First-principles data

[r²SCAN] B₂₂C₇ [P1, No. 1]: net magnetic moment = 0.00 μB/formula unit
[LDA] CrMnAs [P4/nmm, No. 129] (remark: doubtful; other calculations of this phase find no net moment): net magnetic moment = 1.55 μB/formula unit
[PBE] Cr₃GeN [P4̄2₁m, No. 113]: net magnetic moment = 0.57 μB/formula unit
[PBE+U] Sr₂Mn₂O₅ [Pbam, No. 55] (remark: not the ground state): net magnetic moment = 8.00 μB/formula unit
[r²SCAN+rVV10] CoSbSe [P2₁3, No. 198]: net magnetic moment = 0.00 μB/formula unit
[r²SCAN] pekovite (SrSi₂B₂O₈): net magnetic moment = 0.00 μB/formula unit
[PBE] TiTaO₄ [R3̄m, No. 166] (remark: another spin order may be lower): net magnetic moment = 1.00 μB/formula unit
[r²SCAN] NbVO₄ [P2₁2₁2₁, No. 19]: net magnetic moment = 2.00 μB/formula unit
[optB86b-vdW] ThZrO2Se2 [P4mm]: net magnetic moment = 0.00 μB/formula unit
[r²SCAN] Lu₆Mg₅Ge₅O₂₄ [I4̄2d, No. 122]: net magnetic moment = 0.00 μB/formula unit
[HSE06] Ba₂WCuO₆ [I4/mmm, No. 139] (remark: other calculations of this phase find no net moment): net magnetic moment = 1.0 μB/formula unit
[r²SCAN+D4] Sb₄H₃Cl₉ [Pm, No. 6]: net magnetic moment = 0.00 μB/formula unit
[r²SCAN+rVV10] Hg₂SiTe₄ [I4̄, No. 82]: net magnetic moment = 0.00 μB/formula unit
[r²SCAN+U] MgCr2O4 [P2/m]: net magnetic moment = 0.00 μB/formula unit
[r²SCAN] Mn4RuOsZn2C [Pmmm]: net magnetic moment = 13.37 μB/formula unit
[r²SCAN+U] rhombohedral LaCrO₃: net magnetic moment = 0.00 μB/formula unit
[r²SCAN+U] Na₃MnIn₃O₈ [R3̄m, No. 166]: net magnetic moment = 0.00 μB/formula unit
[r²SCAN] Na₂FeVF₇ [Ima2, No. 46] (remark: another spin order may be lower): net magnetic moment = 2.00 μB/formula unit
[r²SCAN] PaRu₂In [Fm3̄m, No. 225]: net magnetic moment = 0.00 μB/formula unit
[r²SCAN+rVV10] Li₃NbO₄ [I4̄3m, No. 217]: net magnetic moment = 0.00 μB/formula unit
[r²SCAN] CaPd₃Ti₄O₁₂ [Im3̄, No. 204]: net magnetic moment = 0.00 μB/formula unit
[PBE] Ca₄LaSbAs₂ [I4/mcm, No. 140]: net magnetic moment = 0.00 μB/formula unit
[r²SCAN] Rb₂PtH₄ [P4₂/mnm, No. 136]: net magnetic moment = 0.00 μB/formula unit
[HISS] ReOF4 [C2/c] (remark: other calculations of this phase find no net moment): net magnetic moment = 1.00 μB/formula unit